Simulation summary

bcc Cu / r2SCAN / work of adhesion to MgO(001) by r2SCAN: 1.18 J/m²